First-principles data

LaPtSb in F-43m was studied in the relaxation of a second structure type (r2SCAN), where its calculated change of the functional's gap to the ZrBeSi-type form equals -0.31 eV and its change of volume to the ZrBeSi-type form equals -4.2 %.